Simulation summary

r²SCAN run on Sc3Pd4Cu (R-3m) (remark: elastically unstable) finished: elastic stiffness constant C11 = 179 GPa, elastic stiffness constant C12 = 113 GPa, elastic stiffness constant C13 = 90.3 GPa, elastic stiffness constant C33 = 196 GPa, elastic stiffness constant C44 = -5.9 GPa, elastic stiffness constant C14 = -10.5 GPa